{"formula": "YSc4Se5", "sg": "Immm", "xc": "r²SCAN", "interband ε2 (3 eV)": 1.1, "interband ε2 (5 eV)": 7.6}
{"formula": "HfZrS3Se", "sg": "C2/m", "case": "sheet, 1 layer", "xc": "r2SCAN+D3(BJ)", "cleavage energy [J/m²]": 0.33}
{"formula": "YRu2GeSi", "sg": "I4mm, no. 107", "xc": "r²SCAN", "shear modulus [GPa]": 77.6, "Young's modulus [GPa]": 199, "Poisson ratio": 0.28, "density [g/cm³]": 7.62, "hydrostatic bulk modulus [GPa]": 152, "universal anisotropy index": 0.18}
{"formula": "SrLaTi2O6", "sg": "I-42m, no. 121", "xc": "r2SCAN+SOC", "density of states within about 0.4 eV of the Fermi level [states/eV per atom]": 0.293}
{"formula": "CaZnSi2O6 clinopyroxene", "case": "Si-site vacancy", "xc": "r2SCAN with HSE06 band edges", "transition level above valence band (-3/-4) [eV]": 5.14, "transition level below conduction band (-3/-4) [eV]": 1.03}
{"formula": "LiAgF6", "sg": "R-3, no. 148", "xc": "r²SCAN", "calculated band gap [eV]": 1.80}
{"formula": "SrPd3AuIn", "sg": "P-6m2, no. 187", "xc": "r²SCAN", "colour CIELAB (L*)": 80, "colour CIELAB (a*)": -1, "colour CIELAB (b*)": 4, "colour CIELAB (C*)": 4}
{"formula": "ZrSb2", "sg": "Pnnm, no. 58", "case": "(110) facet, top layer half a plane of Sb, then Sb", "xc": "r²SCAN", "tensile surface stress averaged over directions [N/m]": 0.7}
{"formula": "Sr3TeO6", "sg": "P2_1/c, no. 14", "case": "at 300 K", "xc": "r²SCAN", "lattice thermal conductivity within one 100 nm grain (a) [W/(m K)]": 1.5, "lattice thermal conductivity within one 100 nm grain (b) [W/(m K)]": 1.6, "lattice thermal conductivity within one 100 nm grain (c) [W/(m K)]": 1.7}
{"formula": "6H-CsNiF3", "sg": "P6_3/mmc, no. 194", "xc": "r2SCAN+U", "hole mass (in the ab plane) [m_e]": 10, "hole mass (along c) [m_e]": 37}
{"formula": "SnSiP3", "sg": "Pnma", "xc": "HSE06 + SOC", "undoped conductivity over relaxation time (300 K) [×10¹⁸ per Ω m s]": 210, "undoped conductivity over relaxation time (600 K) [×10¹⁸ per Ω m s]": 210, "undoped conductivity over relaxation time (900 K) [×10¹⁸ per Ω m s]": 210}
{"formula": "RbCaSbCl6", "sg": "P312, no. 149", "xc": "LDA", "remark": "doubtful: it relaxed to a cell whose proportions differ from the given one's by over 8%; without LO-TO splitting", "highest zone-center phonon [cm⁻¹]": 270}
{"formula": "P63/mmc Co(0001) on Fd-3m Si(111)", "xc": "r2SCAN+rVV10", "shortest distance across [Å]": 2.22, "interface dipole [eV]": 0.309}
{"formula": "YPtIn2", "sg": "Cmcm", "xc": "r²SCAN", "resistivity times mean free path along worst axis [×10⁻¹⁶ Ω m²]": 33.3}
{"formula": "SrCaMnO4", "sg": "I4mm, no. 107", "xc": "r2SCAN+U shifted to the HSE06 gap", "refractive index at 589 nm (across c)": 2.35, "refractive index at 589 nm (along c)": 2.32}
{"formula": "In7Te10", "sg": "R32, no. 155", "case": "at 600 K", "xc": "r2SCAN+rVV10", "cubic forces at classical thermal displacements percent of harmonic": 29, "four phonon percent of heat carrying phonons scattering": 34, "tunnelling percent of conductivity": 38}